Within HSE06 hybrid DFT, MnPO3F·2H2O in P-1 is found to have a calculated band gap of the monolayer of 5.00 eV.
Si2Te2I in No. 2 was studied in r2SCAN+rVV10, where its calculated band gap of the monolayer equals 1.65 eV, its calculated lowest single-layer direct bandgap equals 2.10 eV and its calculated monolayer bandgap with SOC equals 1.60 eV.
Ca2In2S5 in P-3m1 was studied in HSE06 hybrid DFT, where its calculated band gap of the monolayer equals 1.91 eV.
Within HSE06 hybrid DFT, V2MoTe5Se in No. 8 is found to have a calculated band gap of the monolayer of 0.60 eV.